{"compound": "melt-quenched amorphous Ge21As9Te47.6Se22.4", "method": "HSE06", "remark": "a learned potential made the glass", "computed gap without tail states [eV]": 1.477}